{"compound": "PdGa8", "space_group": "I4/mmm, no. 139", "method": "r2SCAN", "hull distance [meV atom⁻¹]": 187, "E_coh per atom [eV/atom]": 2.95, "total DOS at the Fermi energy [per eV per atom]": 0.42, "γ_bare [mJ/(mol K²)]": 8.91, "D_calc [g/cc]": 6.92}
{"compound": "Ba2RhPtZn6", "space_group": "Fm-3m", "method": "r2SCAN", "hull distance [meV atom⁻¹]": 11, "E_coh per atom [eV/atom]": 2.86, "total DOS at the Fermi energy [per eV per atom]": 0.22, "γ_bare [mJ/(mol K²)]": 5.3, "D_calc [g/cc]": 6.92, "E_form (SOC) [eV/atom]": -0.451}
{"compound": "Mg3Zn7Al2", "space_group": "R-3m, no. 166", "method": "r2SCAN", "hull distance [meV atom⁻¹]": 62, "E_coh per atom [eV/atom]": 1.95, "total DOS at the Fermi energy [per eV per atom]": 0.24, "γ_bare [mJ/(mol K²)]": 6.8, "D_calc [g/cc]": 4.94}
{"compound": "Rb2HgP", "space_group": "R-3m, no. 166", "method": "r2SCAN+rVV10, harmonic", "ω_upper/ω_lower of the lowest phonon gap (r2SCAN, 1 if none)": 1.25, "r2SCAN-calculated energy of zero-point motion [meV atom⁻¹]": 17.3, "DFT (r2SCAN) vibrational entropy at T = 298 K [J/(mol K)]": 207.2}
{"compound": "ScHfCo2", "space_group": "P4/mmm, no. 123", "method": "r2SCAN", "hull distance [meV atom⁻¹]": 0.0, "E_coh per atom [eV/atom]": 5.35, "total DOS at the Fermi energy [per eV per atom]": 0.35, "γ_bare [mJ/(mol K²)]": 3.32, "D_calc [g/cc]": 9.02, "E_form (SOC) [eV/atom]": -0.392}
{"compound": "Sr3Zn3Bi", "space_group": "P6_3/m, no. 176", "method": "r2SCAN", "hull distance [meV atom⁻¹]": 79, "E_coh per atom [eV/atom]": 2.21, "total DOS at the Fermi energy [per eV per atom]": 0.39, "γ_bare [mJ/(mol K²)]": 6.44, "D_calc [g/cc]": 5.13, "E_form (SOC) [eV/atom]": -0.482}
{"compound": "ZrNiBi", "space_group": "F-43m", "method": "PBEsol+DMFT", "Sommerfeld coefficient γ [mJ/(mol K²)]": 4.956}
{"compound": "pyrochlore Tm2Mn2O7", "method": "r2SCAN+U", "CV,m at 50 K [J/(mol K)]": 29, "CV,m at 100 K [J/(mol K)]": 73, "CV,m at 200 K [J/(mol K)]": 155, "CV,m at 298 K [J/(mol K)]": 204, "CV,m at 600 K [J/(mol K)]": 252, "CV,m at 1000 K [J/(mol K)]": 266}
{"compound": "Ba2SrLaS4", "space_group": "P2/m, no. 10", "method": "r2SCAN+rVV10", "hull distance [meV atom⁻¹]": 27, "E_coh per atom [eV/atom]": 5.30, "total DOS at the Fermi energy [per eV per atom]": 0.26, "γ_bare [mJ/(mol K²)]": 4.88, "D_calc [g/cc]": 4.52}
{"compound": "Mg2SnS", "space_group": "R-3m, no. 166", "method": "r2SCAN", "hull distance [meV atom⁻¹]": 80, "E_coh per atom [eV/atom]": 3.27, "total DOS at the Fermi energy [per eV per atom]": 0.12, "γ_bare [mJ/(mol K²)]": 1.16, "D_calc [g/cc]": 3.94, "E_form (SOC) [eV/atom]": -0.856}
{"compound": "CoAg4Cu3", "space_group": "P3m1", "method": "PBEsol+DMFT", "Sommerfeld coefficient γ [mJ/(mol K²)]": 41.064}
{"compound": "SrRuIrO6", "space_group": "P312, no. 149", "method": "PBEsol+DMFT", "Sommerfeld coefficient γ [mJ/(mol K²)]": 28.854}
{"compound": "La2PtCu3Sn4", "space_group": "P-4m2, no. 115", "method": "r2SCAN", "hull distance [meV atom⁻¹]": 32, "E_coh per atom [eV/atom]": 4.43, "total DOS at the Fermi energy [per eV per atom]": 0.41, "γ_bare [mJ/(mol K²)]": 9.6, "D_calc [g/cc]": 8.65, "E_form (SOC) [eV/atom]": -0.597}
{"compound": "CuC2S2O6F6", "space_group": "P-1, no. 2", "method": "r2SCAN+rVV10", "50 K vibrational entropy [J/(mol K)]": 48, "100 K vibrational entropy [J/(mol K)]": 117, "200 K vibrational entropy [J/(mol K)]": 236, "298 K vibrational entropy [J/(mol K)]": 333, "600 K vibrational entropy [J/(mol K)]": 554, "1000 K vibrational entropy [J/(mol K)]": 746}
{"compound": "Cu3MgCr4O12", "space_group": "Im-3", "method": "r2SCAN+U", "hull distance [meV atom⁻¹]": 71, "total DOS at the Fermi energy [per eV per atom]": 0.53, "γ_bare [mJ/(mol K²)]": 24.8, "D_calc [g/cc]": 5.47}
{"compound": "Y5Pd4In", "space_group": "P4/mmm", "system": "(101) surface, 6.9 Å film", "method": "PBEsol+DMFT", "Sommerfeld coefficient γ [mJ/(mol K²)]": 16.44}